{"formula": "tetragonal Sc₅Ge₃", "sg": "I4/mcm, #140", "xc": "r2SCAN meta-GGA", "E above hull [meV atom⁻¹]": 90, "crystal binding energy relative to isolated atoms [eV atom⁻¹]": 4.80, "density of states at the Fermi energy [per eV per atom]": 0.68, "unrenormalized Sommerfeld coefficient γ0 [mJ/(mol K²)]": 12.88, "ρ [g cm⁻³]": 4.55}
{"formula": "hexagonal Ga₅PtSc₃", "sg": "P6̄2m, #189", "xc": "r2SCAN meta-GGA", "E above hull [meV atom⁻¹]": 0.0, "crystal binding energy relative to isolated atoms [eV atom⁻¹]": 4.42, "density of states at the Fermi energy [per eV per atom]": 0.24, "unrenormalized Sommerfeld coefficient γ0 [mJ/(mol K²)]": 5.04, "ρ [g cm⁻³]": 7.19, "formation energy E_f calculated with spin–orbit coupling (SOC) [eV atom⁻¹]": -0.865}
{"formula": "trigonal ordered Ta₁.₅Nb₀.₅CAs", "sg": "P3m1, #156", "xc": "r2SCAN meta-GGA", "E above hull [meV atom⁻¹]": 14, "crystal binding energy relative to isolated atoms [eV atom⁻¹]": 7.10, "density of states at the Fermi energy [per eV per atom]": 0.30, "unrenormalized Sommerfeld coefficient γ0 [mJ/(mol K²)]": 2.84, "ρ [g cm⁻³]": 11.8, "formation energy E_f calculated with spin–orbit coupling (SOC) [eV atom⁻¹]": -0.687}
{"formula": "monoclinic RuNi₂CoLa₈", "sg": "P2/m, #10", "xc": "r2SCAN meta-GGA", "E above hull [meV atom⁻¹]": 69, "crystal binding energy relative to isolated atoms [eV atom⁻¹]": 4.46, "density of states at the Fermi energy [per eV per atom]": 0.78, "unrenormalized Sommerfeld coefficient γ0 [mJ/(mol K²)]": 22.0, "ρ [g cm⁻³]": 6.24}
{"formula": "Nb2MoIr", "sg": "P4/mmm", "xc": "r2SCAN meta-GGA", "E above hull [meV atom⁻¹]": 50, "crystal binding energy relative to isolated atoms [eV atom⁻¹]": 6.75, "density of states at the Fermi energy [per eV per atom]": 0.67, "unrenormalized Sommerfeld coefficient γ0 [mJ/(mol K²)]": 6.32, "ρ [g cm⁻³]": 12.01, "formation energy E_f calculated with spin–orbit coupling (SOC) [eV atom⁻¹]": -0.346}
{"formula": "hexagonal Sn₂RhTi₆", "sg": "P6̄2m, #189", "xc": "r2SCAN meta-GGA", "E above hull [meV atom⁻¹]": 65, "crystal binding energy relative to isolated atoms [eV atom⁻¹]": 4.86, "density of states at the Fermi energy [per eV per atom]": 0.84, "unrenormalized Sommerfeld coefficient γ0 [mJ/(mol K²)]": 17.73, "ρ [g cm⁻³]": 6.47, "formation energy E_f calculated with spin–orbit coupling (SOC) [eV atom⁻¹]": -0.413}
{"formula": "orthorhombic Ta₁₀Ba₁₀O₂₁N₉", "sg": "Pmmm, #47", "xc": "r2SCAN meta-GGA", "E above hull [meV atom⁻¹]": 52, "crystal binding energy relative to isolated atoms [eV atom⁻¹]": 6.72, "density of states at the Fermi energy [per eV per atom]": 0.07, "unrenormalized Sommerfeld coefficient γ0 [mJ/(mol K²)]": 8.0, "ρ [g cm⁻³]": 8.77, "formation energy E_f calculated with spin–orbit coupling (SOC) [eV atom⁻¹]": -2.661}
{"formula": "monoclinic BiLa₄TeSe₂", "sg": "P2/m, #10", "xc": "r2SCAN+rVV10", "E above hull [meV atom⁻¹]": 20, "crystal binding energy relative to isolated atoms [eV atom⁻¹]": 5.34, "density of states at the Fermi energy [per eV per atom]": 0.47, "unrenormalized Sommerfeld coefficient γ0 [mJ/(mol K²)]": 8.96, "ρ [g cm⁻³]": 6.93, "formation energy E_f calculated with spin–orbit coupling (SOC) [eV atom⁻¹]": -1.911}
{"formula": "monoclinic Co₃Y₇", "sg": "P2₁, #4", "xc": "r2SCAN meta-GGA", "E above hull [meV atom⁻¹]": 72, "crystal binding energy relative to isolated atoms [eV atom⁻¹]": 4.30, "density of states at the Fermi energy [per eV per atom]": 0.72, "unrenormalized Sommerfeld coefficient γ0 [mJ/(mol K²)]": 17.0, "ρ [g cm⁻³]": 5.25}
{"formula": "monoclinic SnZn₂Sr₂", "sg": "C2/m, #12", "xc": "r2SCAN meta-GGA", "E above hull [meV atom⁻¹]": 96, "crystal binding energy relative to isolated atoms [eV atom⁻¹]": 2.39, "density of states at the Fermi energy [per eV per atom]": 0.32, "unrenormalized Sommerfeld coefficient γ0 [mJ/(mol K²)]": 3.80, "ρ [g cm⁻³]": 4.96, "formation energy E_f calculated with spin–orbit coupling (SOC) [eV atom⁻¹]": -0.434}
{"formula": "orthorhombic Ru₆Nb₅Ta", "sg": "Cmmm, #65", "xc": "r2SCAN meta-GGA", "E above hull [meV atom⁻¹]": 68, "crystal binding energy relative to isolated atoms [eV atom⁻¹]": 6.76, "density of states at the Fermi energy [per eV per atom]": 0.88, "unrenormalized Sommerfeld coefficient γ0 [mJ/(mol K²)]": 24.8, "ρ [g cm⁻³]": 10.93, "formation energy E_f calculated with spin–orbit coupling (SOC) [eV atom⁻¹]": -0.269}
{"formula": "trigonal In₇Mg₁₂Ca₂", "sg": "P3̄, #147", "xc": "r2SCAN meta-GGA", "E above hull [meV atom⁻¹]": 14, "crystal binding energy relative to isolated atoms [eV atom⁻¹]": 2.19, "density of states at the Fermi energy [per eV per atom]": 0.34, "unrenormalized Sommerfeld coefficient γ0 [mJ/(mol K²)]": 16.8, "ρ [g cm⁻³]": 3.87}